PET-OMat-S (machine-learned potential) gives cubic Pd1 W3 (Pm3̄n, No. 223) a B_0 of 259 GPa. DFT (PBEsol) gives tetragonal Cd8 Se1 Te7 (P4̄2m, No. 111) a B_0 of 43 GPa. r2SCAN meta-GGA gives AgMgGaF6 (P-31c) a B_0 of 57 GPa. r2SCAN meta-GGA gives orthorhombic Co4 La3 Ni11 (Cmmm, No. 65) a B_0 of 136 GPa. r2SCAN meta-GGA predicts that orthorhombic Rh2 Si3 Y2 (Cmcm, No. 63) has a B_0 of 137 GPa. PET-MAD-S 1.6 (machine-learned potential) predicts that rhombohedral O6 S1 Te1 (R3̄, No. 148) has a B_0 of 160 GPa. r2SCAN meta-GGA predicts that Sc4C2S (R-3m) has a B_0 of 98 GPa. PET-OMat-S (machine-learned potential) gives Sr2ZnNi3Si4N2 (C222) a B_0 of 111 GPa. r2SCAN meta-GGA gives monoclinic La3 O10 Os2 (C2/m, No. 12) a B_0 of 133 GPa. r2SCAN meta-GGA gives Ag2ZrS3 (C2/m) a B_0 of 39 GPa. r2SCAN+rVV10 gives monoclinic Cd1 Cl2 Mg1 (C2/m, No. 12) a B_0 of 18 GPa. r2SCAN+rVV10 predicts that tetragonal Ag2 Ga1 In1 S4 (I4̄, No. 82) has a B_0 of 67 GPa. revPBE+D3 gives spinel-type K₂Cd(CN)₄ a B_0 of 13 GPa. r2SCAN meta-GGA gives triclinic Al7 Ge1 Sc3 Zn1 (P1̄, No. 2) a B_0 of 92 GPa. r2SCAN meta-GGA predicts that La13CoPdBi10Te3 (R3) has a B_0 of 53 GPa. r2SCAN meta-GGA predicts that Re2AlSi3 (P4mm) has a B_0 of 234 GPa.